Simulation summary

Calculations on cubic AlN doped with magnesium to a concentration of 10^16 cm⁻³ and annealed at 800 °C after growth at 1100 °C, anion share 0.8 and a hydrogen pressure of 10^−1 bar with r²SCAN (remark: hydrogen from H2 or its compound with the anion, whichever gives it the lower chemical potential) yield an E_F at 300 K of 0.302 eV and a supersaturation of the dopant of -0.949 eV.